First-principles data

We ran r2SCAN on Pd2Zn4GaAl [No. 187] and found that its hull distance is 58 meV atom⁻¹, its cohesive energy E_c is 2.94 eV atom⁻¹, its density of states at the Fermi level is 0.21 per eV per atom, its bare linear specific-heat coefficient γ_b is 4.00 mJ/(mol K²) and its crystal density is 7.72 g/cc.

We ran r2SCAN+rVV10 on InSn2Bi [I-42d] and found that its hull distance is 101 meV atom⁻¹, its cohesive energy E_c is 2.95 eV atom⁻¹, its density of states at the Fermi level is 0.11 per eV per atom, its bare linear specific-heat coefficient γ_b is 1.00 mJ/(mol K²), its crystal density is 6.32 g/cc and its formation energy with SOC is 0.090 eV atom⁻¹.

When Ba6Ca2RuIr3O18 [No. 8] is calculated with r2SCAN, the hull distance is 8 meV atom⁻¹, the cohesive energy E_c is 5.41 eV atom⁻¹, the density of states at the Fermi level is 0.22 per eV per atom, the bare linear specific-heat coefficient γ_b is 15.6 mJ/(mol K²), the crystal density is 7.05 g/cc and the formation energy with SOC is -2.250 eV atom⁻¹.

We ran r2SCAN+rVV10 on CaHfSb2 [R-3m] and found that its hull distance is 0.0 meV atom⁻¹, its cohesive energy E_c is 4.53 eV atom⁻¹, its density of states at the Fermi level is 0.18 per eV per atom, its bare linear specific-heat coefficient γ_b is 1.68 mJ/(mol K²), its crystal density is 6.95 g/cc and its formation energy with SOC is -0.915 eV atom⁻¹.

We ran r2SCAN on NbNi14Cu [No. 123] and found that its hull distance is 56 meV atom⁻¹, its cohesive energy E_c is 4.73 eV atom⁻¹, its density of states at the Fermi level is 1.11 per eV per atom, its bare linear specific-heat coefficient γ_b is 41.8 mJ/(mol K²) and its crystal density is 9.25 g/cc.

When YRh2Bi2 [No. 59] is calculated with r2SCAN, the hull distance is 66 meV atom⁻¹, the cohesive energy E_c is 4.44 eV atom⁻¹, the density of states at the Fermi level is 0.53 per eV per atom, the bare linear specific-heat coefficient γ_b is 6.30 mJ/(mol K²), the crystal density is 10.54 g/cc and the formation energy with SOC is -0.469 eV atom⁻¹.

We ran r2SCAN on Mn3SiN [No. 63] and found that its hull distance is 91 meV atom⁻¹, its cohesive energy E_c is 4.27 eV atom⁻¹, its density of states at the Fermi level is 0.47 per eV per atom, its bare linear specific-heat coefficient γ_b is 5.55 mJ/(mol K²) and its crystal density is 6.05 g/cc.

When Ba3PdO [No. 15] is calculated with r2SCAN+rVV10, the hull distance is 92 meV atom⁻¹, the cohesive energy E_c is 4.08 eV atom⁻¹, the density of states at the Fermi level is 0.53 per eV per atom, the bare linear specific-heat coefficient γ_b is 6.20 mJ/(mol K²) and the crystal density is 4.98 g/cc.

When ZrV4Mo5 [No. 123] is calculated with r2SCAN, the hull distance is 81 meV atom⁻¹, the cohesive energy E_c is 5.30 eV atom⁻¹, the density of states at the Fermi level is 0.86 per eV per atom, the bare linear specific-heat coefficient γ_b is 20.2 mJ/(mol K²) and the crystal density is 8.51 g/cc.

We ran r2SCAN on Y2AgAu [P4/mmm] and found that its hull distance is 13 meV atom⁻¹, its cohesive energy E_c is 4.26 eV atom⁻¹, its density of states at the Fermi level is 0.54 per eV per atom, its bare linear specific-heat coefficient γ_b is 5.12 mJ/(mol K²), its crystal density is 8.56 g/cc and its formation energy with SOC is -0.644 eV atom⁻¹.

When NdMnSi2 [No. 63] is calculated with r2SCAN, the hull distance is 0.0 meV atom⁻¹, the density of states at the Fermi level is 0.31 per eV per atom, the bare linear specific-heat coefficient γ_b is 2.92 mJ/(mol K²), the crystal density is 5.72 g/cc and the non-4f contribution to the total magnetic moment is 0.00 μB per formula unit.

We ran r2SCAN on Ba2CaReO6 [No. 225] and found that its hull distance is 0.0 meV atom⁻¹, its cohesive energy E_c is 5.85 eV atom⁻¹, its density of states at the Fermi level is 0.35 per eV per atom, its bare linear specific-heat coefficient γ_b is 8.2 mJ/(mol K²), its crystal density is 6.75 g/cc and its formation energy with SOC is -2.777 eV atom⁻¹.

When Y6Ru2Ga [Immm] is calculated with r2SCAN, the hull distance is 35 meV atom⁻¹, the cohesive energy E_c is 4.85 eV atom⁻¹, the density of states at the Fermi level is 0.87 per eV per atom, the bare linear specific-heat coefficient γ_b is 18.45 mJ/(mol K²) and the crystal density is 5.86 g/cc.

We ran r2SCAN on Ba13In2 [No. 2] and found that its hull distance is 27 meV atom⁻¹, its cohesive energy E_c is 2.25 eV atom⁻¹, its density of states at the Fermi level is 0.78 per eV per atom, its bare linear specific-heat coefficient γ_b is 27.6 mJ/(mol K²) and its crystal density is 3.85 g/cc.

When Mg3Sc2TaN6 [No. 12] is calculated with r2SCAN, the hull distance is 76 meV atom⁻¹, the cohesive energy E_c is 5.60 eV atom⁻¹, the density of states at the Fermi level is 0.28 per eV per atom, the bare linear specific-heat coefficient γ_b is 8.0 mJ/(mol K²), the crystal density is 5.49 g/cc and the formation energy with SOC is -1.439 eV atom⁻¹.

When CaSc4 [I4/mmm] is calculated with r2SCAN, the hull distance is 113 meV atom⁻¹, the cohesive energy E_c is 3.53 eV atom⁻¹, the density of states at the Fermi level is 0.49 per eV per atom, the bare linear specific-heat coefficient γ_b is 5.80 mJ/(mol K²) and the crystal density is 2.61 g/cc.

When TiMnFe4 [F-43m] is calculated with r2SCAN, the hull distance is 0.0 meV atom⁻¹, the cohesive energy E_c is 4.55 eV atom⁻¹, the density of states at the Fermi level is 0.43 per eV per atom, the bare linear specific-heat coefficient γ_b is 6.06 mJ/(mol K²) and the crystal density is 7.01 g/cc.

We ran r2SCAN on La2Zn5Pb [No. 63] and found that its hull distance is 8 meV atom⁻¹, its cohesive energy E_c is 2.73 eV atom⁻¹, its density of states at the Fermi level is 0.46 per eV per atom, its bare linear specific-heat coefficient γ_b is 8.64 mJ/(mol K²), its crystal density is 7.68 g/cc and its formation energy with SOC is -0.480 eV atom⁻¹.

We ran r2SCAN on Zn3GaAl12 [No. 123] and found that its hull distance is 41 meV atom⁻¹, its cohesive energy E_c is 3.11 eV atom⁻¹, its density of states at the Fermi level is 0.34 per eV per atom, its bare linear specific-heat coefficient γ_b is 12.6 mJ/(mol K²) and its crystal density is 3.88 g/cc.

We ran r2SCAN on ErPd2Sn [Fm-3m] (remark: 4f levels left out) and found that its hull distance is 0.0 meV atom⁻¹, its density of states at the Fermi level is 0.43 per eV per atom, its bare linear specific-heat coefficient γ_b is 4.04 mJ/(mol K²), its crystal density is 11.02 g/cc and its formation energy with SOC is -0.918 eV atom⁻¹.

When NbMo3Ga2C2 [No. 156] is calculated with r2SCAN, the hull distance is 51 meV atom⁻¹, the cohesive energy E_c is 5.77 eV atom⁻¹, the density of states at the Fermi level is 0.57 per eV per atom, the bare linear specific-heat coefficient γ_b is 10.72 mJ/(mol K²) and the crystal density is 8.34 g/cc.

When ScCo2Ga [No. 123] is calculated with r2SCAN, the hull distance is 104 meV atom⁻¹, the cohesive energy E_c is 4.36 eV atom⁻¹, the density of states at the Fermi level is 0.05 per eV per atom, the bare linear specific-heat coefficient γ_b is 0.48 mJ/(mol K²) and the crystal density is 7.18 g/cc.

When Ag3Zn4 [No. 139] is calculated with r2SCAN, the hull distance is 29 meV atom⁻¹, the cohesive energy E_c is 2.09 eV atom⁻¹, the density of states at the Fermi level is 0.24 per eV per atom, the bare linear specific-heat coefficient γ_b is 3.99 mJ/(mol K²) and the crystal density is 9.03 g/cc.

We ran r2SCAN on MnPa2S5 [No. 55] and found that its hull distance is 55 meV atom⁻¹, its cohesive energy E_c is 5.52 eV atom⁻¹, its density of states at the Fermi level is 0.09 per eV per atom, its bare linear specific-heat coefficient γ_b is 1.68 mJ/(mol K²), its crystal density is 6.92 g/cc and its formation energy with SOC is -1.676 eV atom⁻¹.

We ran r2SCAN on MgHfZrIn [No. 129] and found that its hull distance is 92 meV atom⁻¹, its cohesive energy E_c is 4.19 eV atom⁻¹, its density of states at the Fermi level is 0.67 per eV per atom, its bare linear specific-heat coefficient γ_b is 6.28 mJ/(mol K²), its crystal density is 7.72 g/cc and its formation energy with SOC is -0.153 eV atom⁻¹.

We ran r2SCAN on La2CuAl3 [P63/mmc] and found that its hull distance is 37 meV atom⁻¹, its cohesive energy E_c is 4.19 eV atom⁻¹, its density of states at the Fermi level is 0.51 per eV per atom, its bare linear specific-heat coefficient γ_b is 7.14 mJ/(mol K²) and its crystal density is 5.48 g/cc.

When BaCa2MgAu4 [No. 166] is calculated with r2SCAN, the hull distance is 75 meV atom⁻¹, the cohesive energy E_c is 3.42 eV atom⁻¹, the density of states at the Fermi level is 0.57 per eV per atom, the bare linear specific-heat coefficient γ_b is 10.80 mJ/(mol K²), the crystal density is 8.37 g/cc and the formation energy with SOC is -0.716 eV atom⁻¹.

We ran r2SCAN on La2PdGe3 [No. 69] and found that its hull distance is 0.0 meV atom⁻¹, its cohesive energy E_c is 4.91 eV atom⁻¹, its density of states at the Fermi level is 0.58 per eV per atom, its bare linear specific-heat coefficient γ_b is 8.16 mJ/(mol K²) and its crystal density is 7.17 g/cc.

We ran r2SCAN on Nb4AuC2As [No. 187] and found that its hull distance is 16 meV atom⁻¹, its cohesive energy E_c is 6.51 eV atom⁻¹, its density of states at the Fermi level is 0.32 per eV per atom, its bare linear specific-heat coefficient γ_b is 6.08 mJ/(mol K²), its crystal density is 9.42 g/cc and its formation energy with SOC is -0.611 eV atom⁻¹.

When Sc4Sb2N [I4/mmm] is calculated with r2SCAN, the hull distance is 55 meV atom⁻¹, the cohesive energy E_c is 5.00 eV atom⁻¹, the density of states at the Fermi level is 0.76 per eV per atom, the bare linear specific-heat coefficient γ_b is 12.53 mJ/(mol K²), the crystal density is 5.16 g/cc and the formation energy with SOC is -1.283 eV atom⁻¹.

We ran r2SCAN on EuPu2H8 [Immm] and found that its hull distance is 1 meV atom⁻¹, its cohesive energy E_c is 3.10 eV atom⁻¹, its density of states at the Fermi level is 0.37 per eV per atom, its bare linear specific-heat coefficient γ_b is 9.7 mJ/(mol K²), its crystal density is 9.29 g/cc and its formation energy with SOC is -0.612 eV atom⁻¹.

When Pt2TeSe [No. 160] is calculated with r2SCAN+rVV10, the hull distance is 53 meV atom⁻¹, the cohesive energy E_c is 4.69 eV atom⁻¹, the density of states at the Fermi level is 0.48 per eV per atom, the bare linear specific-heat coefficient γ_b is 4.52 mJ/(mol K²), the crystal density is 11.67 g/cc and the formation energy with SOC is -0.309 eV atom⁻¹.